Computed values

At the r2SCAN meta-GGA level, Y<sub>11</sub>Ti<sub>9</sub>N<sub>20</sub> [P3, trigonal] (non-spin-polarized) shows a density ρ of 5.49 g/cm^3, an atomization energy per atom of 6.41 eV per atom and a D(E<sub>F</sub>) of 0.233 per eV per atom.

According to r2SCAN meta-GGA, MnF<sub>3</sub> [R-3c, rhombohedral] has a density ρ of 3.44 g/cm^3, an atomization energy per atom of 4.31 eV per atom and a D(E<sub>F</sub>) of 0.047 per eV per atom. Experimentally, MnF3 (C2/c) has a cohesive energy of 4.12 eV per atom (heats of formation). Experimentally, MnF3 (triclinic, distorted rhombohedral, P-1) has a density of 3.66 g/cm³ (powder, X-ray diffraction).